DFT results

When Sr4CoAu (P4/mmm) is calculated with HSE06 (remark: doubtful), the DOS spin polarization near EF is -4.77 %. We ran r²SCAN+U on MnTi(BO3)2 (R-3) (at 300 K) and found that its lattice thermal conductivity along the a axis is 10 W/mK, its LTC along the b-axis is 10 W/mK and its phonon thermal conductivity parallel to c is 7.5 W/mK.